Simulation summary

We ran r2SCAN+U on BaZnV2O7 (P21/c) and found that its magnetic moment is 0.00 μB/formula unit. We ran WC on trigonal MgMnBr6 (P312) (remark: another spin order may be lower) and found that its magnetic moment is 3.00 μB/formula unit. When triclinic C12H8Br2CuN4 (P-1) is calculated with rVV10, the magnetic moment is 1.00 μB/formula unit. We ran rev-vdW-DF2+SOC on cubic Co3Pt (Pm-3m) and found that its magnetic moment is 5.31 μB/formula unit.